{"formula": "Cs2MoOBr5", "sg": "I4mm", "xc": "r2SCAN+D3(BJ)", "remark": "another spin order may be lower", "magnetic moment [μB/formula unit]": 1.00}
{"formula": "Ir6PtB3 (iridium platinum boride)", "sg": "No. 160", "xc": "DFT (PBEsol)", "magnetic moment [μB per formula unit]": 0.00}
{"formula": "PdSe", "sg": "P42/m", "xc": "r2SCAN meta-GGA", "magnetic moment [μB/formula unit]": 0.00}
{"formula": "Rh2Ge3 (rhodium germanide)", "sg": "No. 194", "xc": "r2SCAN meta-GGA", "total spin moment [μB per formula unit]": 0.00}
{"formula": "Mn-In compound MnIn2", "sg": "No. 123", "xc": "rSCAN", "remark": "other calculations of this phase find no net moment", "total magnetic moment per formula unit [μB]": 3.35}
{"formula": "Fe-Zr-Ga compound FeZr2Ga2", "sg": "No. 127", "xc": "optB88-vdW", "remark": "another spin order may be lower", "magnetic moment per formula unit [μB]": 1.12}
{"formula": "Mn5CuF12", "sg": "Cmmm", "xc": "PBE+U", "remark": "another spin order may be lower", "total magnetic moment per formula unit [μB]": 4.00}
{"formula": "strontium phosphide (Sr3P2)", "sg": "No. 206", "xc": "r2SCAN meta-GGA", "magnetic moment [μB per formula unit]": 0.00}
{"formula": "Zr2N (zirconium nitride)", "sg": "No. 59", "xc": "r2SCAN meta-GGA", "net magnetic moment [μB/formula unit]": 0.00}
{"formula": "barium orthogermanate (Ba2GeO4)", "sg": "No. 62", "xc": "r2SCANh", "total magnetic moment [μB/formula unit]": 0.00}
{"formula": "SrPdMnGe2", "sg": "I-4m2", "xc": "rev-vdW-DF2", "remark": "other calculations of this phase find no net moment", "magnetic moment [μB per formula unit]": 3.03}
{"formula": "Li16Ga15AlO32", "sg": "R-3m", "xc": "r2SCAN meta-GGA", "net moment per formula unit [μB]": 0.00}
{"formula": "MnCo2TiO6 (manganese cobalt titanium oxide)", "sg": "No. 146", "xc": "DFT (PBEsol)", "remark": "another spin order may be lower", "net magnetisation per formula unit [Bohr magnetons]": 3.0}
{"formula": "Ni2GaSb (nickel gallium antimonide)", "sg": "No. 31", "xc": "r2SCAN+rVV10", "total magnetic moment [μB per formula unit]": 0.00}
{"formula": "LiICl2", "sg": "R-3m", "xc": "r2SCAN+D4", "total magnetic moment [μB/formula unit]": 0.00}
{"formula": "Co-Cu-Al compound Co2CuAl", "sg": "No. 15", "xc": "optB86b-vdW", "remark": "another spin order may be lower", "magnetic moment per formula unit [μB]": 1.92}
{"formula": "Sr2MnWO6 (strontium manganese tungsten oxide)", "sg": "No. 15", "xc": "r2SCAN meta-GGA", "net magnetisation per formula unit [Bohr magnetons]": 0.00}
{"formula": "Ni3Pt2", "sg": "Pm", "xc": "r2SCAN meta-GGA", "net moment [μB/formula unit]": 3.22}
{"formula": "Ba2Zn(BO3)2", "sg": "R-3m", "xc": "r2SCAN meta-GGA", "magnetic moment [μB per formula unit]": 0.00}
{"formula": "Li2Mn3O6 (lithium manganese oxide)", "sg": "No. 12", "xc": "r2SCAN+U", "magnetic moment [μB/formula unit]": 0.00}
{"formula": "Ba3Mo2As4 (barium molybdenum arsenide)", "sg": "No. 62", "xc": "r2SCAN meta-GGA", "magnetic moment [μB/formula unit]": 0.00}
{"formula": "NaV2O4 (sodium vanadium oxide)", "sg": "No. 59", "xc": "r2SCAN+U", "remark": "the magnetic order is undecided", "magnetic moment per formula unit [μB]": 3.00}
{"formula": "TiGeO4", "sg": "No. 113", "xc": "r2SCAN meta-GGA", "magnetic moment per formula unit [μB]": 0.00}
{"formula": "BiAl2Se5 (bismuth aluminum selenide)", "sg": "No. 2", "xc": "r2SCAN+rVV10", "net magnetisation per formula unit [Bohr magnetons]": 0.00}
{"formula": "CdInTe2", "sg": "R-3m", "xc": "r2SCAN meta-GGA", "total spin moment [μB per formula unit]": 0.00}
{"formula": "Sc-Ru-Al compound Sc2RuAl3", "sg": "No. 194", "xc": "r2SCAN meta-GGA", "remark": "the magnetic order is undecided", "total spin moment per formula unit [μB]": 0.43}
{"formula": "Ni-Ir-Cu compound NiIr2Cu", "sg": "No. 99", "xc": "r2SCAN meta-GGA", "remark": "the magnetic order is undecided", "magnetic moment [μB/formula unit]": 0.51}
{"formula": "La-Co-Sn compound La4Co2Sn5", "sg": "No. 12", "xc": "r2SCAN meta-GGA", "total spin moment per formula unit [μB]": 0.00}
{"formula": "AgCd2ScTe4 (silver cadmium scandium telluride)", "sg": "No. 160", "xc": "r2SCAN meta-GGA", "magnetic moment [μB per formula unit]": 0.00}
{"formula": "YCF", "sg": "No. 12", "xc": "r2SCAN meta-GGA", "magnetic moment [μB per formula unit]": 0.00}
{"formula": "Na2Sb2HTe2O12F", "sg": "No. 44", "xc": "HSEsol", "net moment [μB/formula unit]": 0.00}
{"formula": "Ti-Hg-Ga compound Ti5Hg3Ga", "sg": "No. 193", "xc": "DFT (PBE)", "net moment per formula unit [μB]": 1.07}